## La2NiZnP4 (I-42d)
DFT (r2SCAN) results
conventional cell volume (32 atoms): 619.5 Å³

## TaMoN (P4/nmm)
DFT (r2SCAN) results
conventional cell volume (6 atoms): 74.16 Å³
volume per atom: 12.36 Å³

## HfPdAgAl (P-43m)
DFT-PBEsol results
conventional cell volume (Z = 4): 266.9 Å³

## TlGaSe2 (Pmn21)
DFT-PBEsol results
conventional cell volume: 196.3 Å³
number of formula units Z: 2

## TiMo2NbTe4Se4 (Pm)
rev-vdW-DF2 results
conventional cell volume (12 atoms): 281.6 Å³
volume per atom: 23.47 Å³

## HfGeSi2O8 (I-4m2)
SevenNet-l3i5+D3(BJ) (machine-learned potential) results
conventional cell volume (24 atoms): 245.5 Å³
volume per atom: 10.23 Å³

## SrWP2 (P31m)
r²SCAN+rVV10 results
conventional cell volume: 246.5 Å³
number of atoms in the cell: 12
volume per atom: 20.54 Å³

## BNT (R-3)
DFT (r2SCAN) results
conventional cell volume (hexagonal axes): 825.0 Å³
number of atoms in the cell: 60

## zirconium(IV) molybdate (Pmn21)
r²SCAN+rVV10 results
conventional cell volume: 393.8 Å³
number of formula units Z: 2

## BaMgPd (Cmcm)
r²SCAN+rVV10 results
conventional cell volume (12 atoms): 368.6 Å³

## CdBeSSe (P3m1)
PBE+D3(BJ) results
conventional cell volume (Z = 1): 81.93 Å³
volume per atom: 20.48 Å³

## Ca2Pt4ZnGa3 (P-4m2)
DFT (r2SCAN) results
conventional cell volume (Z = 1): 184.6 Å³

## La2CaAl (P4mm)
MACE-MPA-0 (machine-learned potential) results
conventional cell volume: 128.7 Å³
number of atoms in the cell: 4
volume per atom: 32.18 Å³

## TiSn3S4Te2Se2 (C2/m)
DFT-PBEsol results
conventional cell volume: 609.4 Å³
number of atoms in the cell: 24
volume per atom: 25.39 Å³

## Li2PdF6 (P-31m)
r²SCAN+rVV10 results
conventional cell volume: 90.00 Å³
number of atoms in the cell: 9
volume per atom: 10.00 Å³

## C10H4Sb2S2 (P21/c)
HSE06+D3(BJ) results
conventional cell volume: 476.1 Å³
number of formula units Z: 2
volume per atom: 13.23 Å³

## LiInGa4Se8 (P-42m)
DFT (r2SCAN) results
conventional cell volume (14 atoms): 355.0 Å³
volume per atom: 25.36 Å³

## SbAlP2 (R3m)
PET-MAD-S 1.6 (machine-learned potential) results
conventional cell volume (hexagonal axes): 320.0 Å³
number of formula units Z: 3

## PtInSi2 (P2/m)
DFT (r2SCAN) results
conventional cell volume (80 atoms): 1561 Å³
volume per atom: 19.51 Å³

## hafnium titanate (P21/m)
DFT-PBE results
conventional cell volume (12 atoms): 142.6 Å³
volume per atom: 11.88 Å³

## Sn7Ge (Cm)
r²SCAN+SOC results
conventional cell volume (16 atoms): 538.2 Å³

## HgMgSeTe (P4/mmm)
DFT (LDA) results
conventional cell volume: 96.53 Å³
number of atoms in the cell: 4

## NaAlSnS4 (I-4)
DFT (r2SCAN) results
conventional cell volume (14 atoms): 359.0 Å³

## CoGa3 (P42/mnm)
DFT-PBE results
conventional cell volume: 255.3 Å³
number of atoms in the cell: 16
volume per atom: 15.96 Å³

## Cu3ZnO4 (Pc)
DFT (r2SCAN) results
conventional cell volume (16 atoms): 161.4 Å³

## NiAg3 (Pmmm)
EAM (force field) results
remark: doubtful: it relaxed to a cell whose proportions differ from the given one's by over 8%
conventional cell volume: 63.49 Å³
number of atoms in the cell: 4

## LiNbSe3 (R3c)
DFT (r2SCAN) results
conventional cell volume (hexagonal axes): 674.6 Å³
number of formula units Z: 6

## CaTiSe3 (P63/mmc)
r²SCAN+rVV10 results
conventional cell volume (Z = 2): 236.8 Å³

## Ba3SiSe2S2O (Cm)
r²SCAN+D3(BJ)-ATM results
conventional cell volume (18 atoms): 521.5 Å³

## KNa5H4F2 (Cmmm)
r²SCAN+D4 results
conventional cell volume: 350.6 Å³
number of formula units Z: 2

## KScCd2F8 (Cm)
WC results
conventional cell volume (24 atoms): 434.1 Å³

## L12 ScGa3
DFT (r2SCAN) results
conventional cell volume: 67.56 Å³
number of atoms in the cell: 4